Computed values

UBi₂Na₃Se₆ (C2/m)
functional: r2SCAN+rVV10
occupation n_6s per Bi atom: 2.0
occupied Bi 6s band center relative to the valence band maximum: -11.51 eV
occupation n_6p per Bi atom: 2.2
occupation n_6d per U atom: 1.9
occupation n_5f per U atom: 3.2
occupied U 5f band center relative to the valence band maximum: -0.19 eV

MnNiY₂O₆ (C2/m)
functional: HSE06
calculated direct band gap: 3.16 eV